* scandium zirconium nitride (Sc$_{3}$ZrN$_{3}$) (space group C2/m): DFT-r2SCAN unit cell volume (28 atoms) 375.5 Å³
* GaInPSb (space group I$\bar{4}$m2): PBEsol+D3 volume of the conventional unit cell 861.4 Å³, number of formula units Z 8
* Hf$_{2}$Ti$_{2}$Cu intermetallic (space group I4/mmm): r2SCAN+rVV10 unit cell volume (Z = 2) 180.4 Å³
* Cl$_{2}$Li$_{5}$N (space group R$\bar{3}$m): DFT-r2SCAN unit cell volume (hexagonal axes) 324.7 Å³, number of formula units Z 3
* HgBi2F8 (space group C2/m): DFT-HSE06 unit cell volume 364.7 Å³, number of atoms in the cell 22, volume per atom 16.58 Å³
* CrB-type scandium monosilicide: optB88-vdW conventional cell volume 144.8 Å³, number of atoms in the cell 8
* AlSSi (space group R$\bar{3}$m): HSE06+D3 conventional cell volume (hexagonal axes) 371.7 Å³, number of formula units Z 6
* lanthanum indium oxide (La$_{4}$In$_{2}$O) (space group I4/mmm): DFT-r2SCAN unit cell volume (14 atoms) 424.0 Å³, volume per atom 30.29 Å³
* lithium bismuth oxide (Li$_{5}$BiO) (space group F$\bar{4}$3m): MACE-MPA-0 (machine-learned potential) conventional cell volume 496.4 Å³, number of atoms in the cell 28
* gallium bismuth antimonide (Ga$_{2}$BiSb) (space group P$\bar{4}$m2): DFT-PBEsol unit cell volume (Z = 1) 120.3 Å³
* Sr$_{2}$HfZn intermetallic (space group P4/mmm): DFT-r2SCAN unit cell volume 309.1 Å³, number of formula units Z 2, volume per atom 38.64 Å³
* zirconium digermanide (ZrGe$_{2}$) (space group P6$_{2}$22): SCAN unit cell volume (9 atoms) 161.0 Å³
* NiHfF6 (space group R-3): r2SCAN+U volume of the unit cell (hexagonal axes, Z = 3) 339.4 Å³
* Fr$_{2}$Np$_{3}$O$_{14}$Te$_{2}$ (space group P$\bar{1}$): DFT-r2SCAN conventional cell volume 422.1 Å³, number of atoms in the cell 21
* magnesium cadmium zinc selenide (Mg$_{2}$Cd$_{2}$ZnSe$_{5}$) (space group Imm2): PET-MAD-S 1.6 (machine-learned potential) cell volume V 529.9 Å³, number of formula units Z 2
* L12 Nb$_{3}$Si: PET-MAD-S 1.6 (machine-learned potential) cell volume V (Z = 1) 67.29 Å³, volume per atom 16.82 Å³
* La3InO (space group P4/mmm): DFT-PBEsol volume of the conventional unit cell 124.3 Å³, number of atoms in the cell 5
* calcium nickel phosphide (CaNi$_{4}$P$_{2}$) (space group P4$_{2}$/mnm): DFT-r2SCAN unit cell volume 178.1 Å³, number of formula units Z 2, volume per atom 12.72 Å³
* V$_{7}$Ag intermetallic (space group I4/mmm): DFT-r2SCAN unit cell volume 219.7 Å³, number of atoms in the cell 16
* B20 PtAl (space group P213): TPSS unit-cell volume 117.2 Å³, number of atoms in the cell 8
* Pb$_{4}$Se$_{2}$SnTe$_{3}$ (space group Imm2): MACE-MPA-0 (machine-learned potential) unit cell volume 659.0 Å³, number of formula units Z 2
* cobalt iron silicide (Co$_{2}$FeSi) (space group Pm$\bar{3}$m): SevenNet-l3i5 (machine-learned potential) unit cell volume (Z = 4) 179.5 Å³, volume per atom 11.22 Å³
* N$_{2}$O$_{3}$Sc$_{6}$ (space group C2/m): SevenNet-l3i5 (machine-learned potential) volume of the unit cell 274.9 Å³, number of formula units Z 2
* W3ReS4Te4 (space group Pm): PBE+D3(BJ) cell volume V 255.4 Å³, number of formula units Z 1, volume per atom 21.28 Å³
* Ta2VN3 (space group P-6): MACE-MPA-0 (machine-learned potential) volume of the unit cell (6 atoms) 62.91 Å³
* barium thorium selenide (Ba$_{3}$ThSe$_{7}$) (space group Imm2): MS2 unit cell volume 695.6 Å³, number of atoms in the cell 22
* V$_{2}$Ru$_{3}$Ir$_{3}$ intermetallic (space group R$\bar{3}$m): optB88-vdW unit cell volume (hexagonal axes, 24 atoms) 335.2 Å³
* Ta4Ru5Al (space group P4/mmm): PET-OMat-S (machine-learned potential) unit cell volume (Z = 1) 155.0 Å³
* calcium lanthanum nickel arsenide (CaLaNi$_{4}$As$_{4}$) (space group P4/mmm): DFT-r2SCAN cell volume V 168.6 Å³, number of atoms in the cell 10
* tantalum niobium carbide (TaNbC) (space group P3m1): SCAN volume of the unit cell 41.43 Å³, number of formula units Z 1
* In2AlAs3 (space group I-4m2): PET-OMAD-S+D3(BJ) (machine-learned potential) volume of the unit cell 306.4 Å³, number of formula units Z 2
* NaC6 (space group P2/m): DFT-r2SCAN conventional cell volume (14 atoms) 148.8 Å³